- CsZn2(BO3)Cl2 (space group #155), at 300 K: DFT-r2SCAN frequency below which heat is carried (90%) 185 cm-1